Task: estimate the r²SCAN result for La2PSb [P4/mmm].
Answer: density ρ 5.623 g/cm^3, average nearest-neighbor distance 3.166 Å, lattice parameter a 4.478 Å, length of lattice vector c 6.341 Å and average of the 6 shortest interatomic distances from the P site 3.168 Å

Q: What does r²SCAN give for MgZr₄C₂Bi [P-6m2]?
A: The density ρ is 6.79 g/cm^3.

Q: What does r2SCAN+rVV10 give for NH4AgMoS4 [I-4]?
A: The density ρ is 3.23 g/cm^3.

Q: What does r²SCAN give for rock-salt ZrS (nonmagnetic calculation)?
A: The density ρ is 5.74 g/cm^3, the cohesive energy is 5.87 eV per atom and the electronic DOS g(E_F) is 0.658 per eV per atom.

Task: estimate the r2SCAN+rVV10 result for glassy 62SiO₂·21ZrO₂·12CaO·5ZnO (remark: a learned potential made the glass).
Answer: density ρ 3.265 g/cm^3, Young's modulus of elasticity 76.699 GPa, average cation coordination 4.662, mean bond length 1.888 Å and formation energy E_f -3.114 eV per atom

Task: estimate the r2SCAN+rVV10 result for MgSi₂Se₅ [I-4m2].
Answer: density ρ 4.07 g/cm^3, energy relative to competing phases 149 meV per atom and cohesive energy 3.73 eV per atom

Q: What does r2SCAN+U give for AgNi₃O₂F₆ [P2/m]?
A: The density ρ is 5.19 g/cm^3, the energy relative to competing phases is 146 meV per atom and the electronic DOS g(E_F) is 0.29 per eV per atom.

Q: What does r²SCAN give for HfZr₂C₂ [Fddd]?
A: The density ρ is 8.27 g/cm^3, the energy relative to competing phases is 3 meV per atom, the cohesive energy is 7.49 eV per atom and the electronic DOS g(E_F) is 0.29 per eV per atom.